Simulation summary

LiTbCu₂P₂ (P3̄m1, No. 164) / DFT (r2SCAN) / resistivity ρ_a at room temperature: 37 micro-ohm cm / resistivity parallel to c at room temperature: 37 micro-ohm cm
SrYPt₂As₂ (P6₃/mmc, No. 194) / DFT (r2SCAN) / resistivity ρ_a at room temperature: 22 micro-ohm cm / resistivity parallel to c at room temperature: 270 micro-ohm cm
BaAuGe₃ (I4mm, No. 107) / PBEsol + SOC / resistivity ρ_a at room temperature: 14 micro-ohm cm / resistivity parallel to c at room temperature: 64 micro-ohm cm
CaNbO3 (Pnma) / DFT (r2SCAN) / resistivity ρ_a at room temperature: 20 micro-ohm cm / ρ (I ∥ b) at room temperature: 24 micro-ohm cm / resistivity parallel to c at room temperature: 25 micro-ohm cm